DFT results

NiO10U3 (#2), at 300 K by r2SCAN+U -> lattice thermal conductivity along the a axis 4.7 W m⁻¹ K⁻¹, κ_lat (b axis) 5.2 W m⁻¹ K⁻¹, lattice thermal conductivity along the c axis 4.3 W m⁻¹ K⁻¹
Sr2MgRhO6 (I4/m), at 300 K by r2SCAN -> lattice thermal conductivity along the a axis 2.5 W m⁻¹ K⁻¹, κ_lat (b axis) 2.5 W m⁻¹ K⁻¹, lattice thermal conductivity along the c axis 2.7 W m⁻¹ K⁻¹
GaOCl (Pmmn), at 600 K by r2SCAN+rVV10 -> lattice thermal conductivity along the a axis 6.8 W m⁻¹ K⁻¹
GaN4PZn2 (#82), at 600 K by r2SCAN -> lattice thermal conductivity along the a axis 18 W m⁻¹ K⁻¹, κ_lat (b axis) 18 W m⁻¹ K⁻¹, lattice thermal conductivity along the c axis 19 W m⁻¹ K⁻¹
Li5O5Ta (#12), at 300 K by r2SCAN -> lattice thermal conductivity along the a axis 3.8 W m⁻¹ K⁻¹, κ_lat (b axis) 7.7 W m⁻¹ K⁻¹, lattice thermal conductivity along the c axis 3.8 W m⁻¹ K⁻¹
As3Mg2PSi2 (#5), at 600 K by r2SCAN -> phononic part of the thermal conductivity 7.9 W m⁻¹ K⁻¹, lattice thermal conductivity κ_pure of isotopically pure material 7.9 W m⁻¹ K⁻¹, lattice thermal conductivity κL for 100 nm grains 4.0 W m⁻¹ K⁻¹, lattice contribution to the thermal diffusivity 4.5 mm²/s, CV/V 1.76 MJ/(m³ K), Cv-weighted anharmonic phonon linewidth as % of frequency 1.6
LiRb2S4V (#70), at 300 K by r2SCAN+rVV10 -> phononic part of the thermal conductivity 0.56 W m⁻¹ K⁻¹, lattice thermal conductivity κ_pure of isotopically pure material 0.57 W m⁻¹ K⁻¹, lattice thermal conductivity κL for 100 nm grains 0.51 W m⁻¹ K⁻¹, lattice contribution to the thermal diffusivity 0.41 mm²/s, CV/V 1.36 MJ/(m³ K), Cv-weighted anharmonic phonon linewidth as % of frequency 5.2
orthorhombic strontium cerium oxide, at 300 K by r2SCAN -> lattice thermal conductivity along the a axis 2.2 W m⁻¹ K⁻¹, κ_lat (b axis) 2.4 W m⁻¹ K⁻¹, lattice thermal conductivity along the c axis 2.4 W m⁻¹ K⁻¹
Cl9CsW3 (#147), at 600 K by r2SCAN+U+rVV10 -> lattice thermal conductivity along the a axis 0.34 W m⁻¹ K⁻¹, κ_lat (b axis) 0.34 W m⁻¹ K⁻¹, lattice thermal conductivity along the c axis 0.32 W m⁻¹ K⁻¹
AlMnS7Y3 (#173), at 600 K by r2SCAN -> phononic part of the thermal conductivity 1.1 W m⁻¹ K⁻¹, lattice thermal conductivity κ_pure of isotopically pure material 1.1 W m⁻¹ K⁻¹, lattice thermal conductivity κL for 100 nm grains 0.93 W m⁻¹ K⁻¹, lattice contribution to the thermal diffusivity 0.55 mm²/s, CV/V 1.94 MJ/(m³ K), Cv-weighted anharmonic phonon linewidth as % of frequency 5.3
CrP2Se6 (#146), at 600 K by r2SCAN+rVV10 (remark: metallic, and in good metals electrons carry most of the heat; the lattice part leaves out scattering by electrons, so may be too high) -> lattice thermal conductivity along the a axis 2.2 W m⁻¹ K⁻¹, κ_lat (b axis) 2.2 W m⁻¹ K⁻¹, lattice thermal conductivity along the c axis 0.49 W m⁻¹ K⁻¹
CrSi2-type tantalum digermanide, at 600 K by r2SCAN (remark: metallic, and in good metals electrons carry most of the heat; by r2SCAN, their part is 17 W/(m K) at 300 K; the lattice part leaves out scattering by electrons, so may be too high) -> lattice thermal conductivity along the a axis 3.8 W m⁻¹ K⁻¹, κ_lat (b axis) 3.8 W m⁻¹ K⁻¹, lattice thermal conductivity along the c axis 5.3 W m⁻¹ K⁻¹